Simulation summary

## Mg<sub>2</sub>Ag<sub>2</sub>AsO<sub>6</sub> in No. 12
r²SCAN results
plasma frequency: 1.34 eV
root-mean-square Fermi velocity: 1.97 ×10⁵ m/s
ρ<sub>0</sub> × λ: 57.5 ×10⁻¹⁶ Ω m²
minimum unscreened plasma frequency: 0.96 eV
max. plasma freq.: 1.77 eV
best-axis ρλ: 35.9 ×10⁻¹⁶ Ω m²

## TaLaSr<sub>2</sub>N<sub>4</sub> in No. 31
r²SCAN results
mean Sr on-site force constant: 128 N/m
mean La on-site force constant: 174 N/m
mean Ta on-site force constant: 583 N/m
mean N on-site force constant: 194 N/m